{"formula": "MgLaY", "case": "(100)-oriented film, about 8 Å thick, with In for the outermost Mg", "xc": "r2SCAN meta-GGA", "electronic DOS in a window of about ±0.2 eV centered on the Fermi energy [states/eV per atom]": 1.548}
{"formula": "Cs2AgPtO4", "sg": "Amm2", "xc": "r2SCAN meta-GGA", "energy above hull (E_hull) [meV/atom]": 73, "cohesive energy per atom [eV per atom]": 3.52, "calculated density [g/cm3]": 5.38, "formation energy per atom including spin-orbit coupling [eV per atom]": -0.873}
{"formula": "hexagonal Gd3WO6(BO3)", "sg": "P63, No. 173", "case": "(11-20) slab", "xc": "r2SCAN meta-GGA", "surface energy γ [J/m^2]": 1.08}
{"formula": "orthorhombic Hf2Ti2In", "sg": "Pmmm, No. 47", "case": "1 + 1 superlattice", "xc": "PET-OMat-S (machine-learned potential)", "cell volume per atom [Å3/atom]": 20.3}